Computed values

## rhombohedral Cs₃Ag₃Sb₂ (R3̄m)
r2SCAN+rVV10 results
unit-cell volume (hexagonal axes): 869.0 Å³
number of formula units Z: 3

## hexagonal Co₃Cu (P6₃/mmc)
AM05 results
unit-cell volume (8 atoms): 84.36 Å³

## trigonal Pb₅Ge₃O₁₁ (P3)
revPBE results
volume of the unit cell: 1089 Å³
number of formula units Z: 3

## cubic Co₂HfIn (Fm3̄m)
r2SCAN results
volume of the conventional unit cell (16 atoms): 244.2 Å³
volume per atom: 15.26 Å³

## orthorhombic Rh₂Ni (Immm)
r2SCAN results
cell volume: 76.53 Å³
number of atoms in the cell: 6
volume per atom: 12.75 Å³

## triclinic RhMo₃O₁₂ (P1)
r2SCAN+U results
volume of the conventional unit cell: 207.2 Å³
number of formula units Z: 1

## monoclinic GdCu₂I₅ (C2/c)
r2SCAN results
volume of the conventional unit cell (32 atoms): 1122 Å³

## monoclinic Nb₃MoCo₂Ni₂Si₄ (Pm)
r2SCAN results
cell volume V: 157.6 Å³
number of atoms in the cell: 12

## cubic Ra₂LaAsO₆ (Fm3̄m)
PBEsol results
unit cell volume (Z = 4): 603.2 Å³
volume per atom: 15.08 Å³

## orthorhombic KScCuO₃ (Imm2)
SevenNet-0 (machine-learned potential) results
volume of the conventional unit cell: 151.5 Å³
number of formula units Z: 2

## BaCa5I6F6 (Pmm2)
vdW-DF3-opt2 results
cell volume: 443.2 Å³
number of formula units Z: 1

## orthorhombic Cd₂SnCuO₄ (Imm2)
MACE-MPA-0 (machine-learned potential) results
cell volume V (16 atoms): 260.3 Å³
volume per atom: 16.27 Å³

## monoclinic C₁₉H₁₀ClNO₄ (Cc)
r2SCAN+rVV10 results
cell volume V (140 atoms): 1411 Å³

## rhombohedral CaMgSbI (R3̄m)
r2SCAN+D3(BJ)-ATM+SOC results
unit cell volume (hexagonal axes, 24 atoms): 795.5 Å³
volume per atom: 33.15 Å³

## trigonal Ge₂SbAlTe₅ (P3m1)
LDA results
unit cell volume (Z = 1): 239.2 Å³

## hexagonal ReSnS₂Te₂ (P6̄m2)
rev-vdW-DF2 results
cell volume (Z = 1): 142.2 Å³

## TbCuOS (P4/nmm)
r2SCAN results
cell volume (Z = 2): 121.6 Å³

## NaCl-type LiH
PW91 results
unit cell volume (Z = 4): 64.67 Å³
volume per atom: 8.084 Å³

## VPd5Zn4 (P4/mmm)
r2SCAN results
volume of the conventional unit cell: 140.7 Å³
number of formula units Z: 1

## TiSnSi2O8 (Immm)
MACE-MPA-0 (machine-learned potential) results
volume of the conventional unit cell: 233.7 Å³
number of formula units Z: 2
volume per atom: 9.738 Å³

## hexagonal Co₄InZn (P6̄m2)
PET-OMat-S (machine-learned potential) results
conventional cell volume: 78.48 Å³
number of formula units Z: 1

## cubic Ca₃MgO₄ (Pm3̄m)
r2SCAN results
volume of the conventional unit cell (Z = 1): 102.8 Å³

## BaNb2O3(PO4)2 (R-3c)
r2SCAN results
volume of the unit cell (hexagonal axes, 96 atoms): 1325 Å³

## Ag2TeSeS2 (Cmc21)
r2SCAN+rVV10 results
cell volume V: 622.3 Å³
number of formula units Z: 4

## triclinic Ba₄TiN₄ (P1̄)
r2SCANh results
conventional cell volume: 380.2 Å³
number of formula units Z: 2

## Mg₂Ni₃Si Laves phase
PBE results
unit cell volume (hexagonal axes, 18 atoms): 240.1 Å³

## tetragonal Ag₂GaBO₄ (I4̄)
SevenNet-0 (machine-learned potential) results
unit cell volume: 187.1 Å³
number of atoms in the cell: 16
volume per atom: 11.70 Å³

## hexagonal MoSSe (P6̄m2)
PBE+D3(BJ) results
conventional cell volume: 110.7 Å³
number of formula units Z: 2

## trigonal NaMn₃S₆ (P3̄m1)
r2SCAN+rVV10 results
unit cell volume: 179.5 Å³
number of atoms in the cell: 10

## tetragonal V₄MoC₄ (I4/m)
PET-OMAD-S (machine-learned potential) results
unit cell volume: 176.4 Å³
number of atoms in the cell: 18

## KAu3Sn3 (Pmmn)
r2SCAN results
unit cell volume: 340.8 Å³
number of atoms in the cell: 14

## orthorhombic Cs₄TlMnS₄ (I222)
PBE results
volume of the conventional unit cell: 750.6 Å³
number of atoms in the cell: 20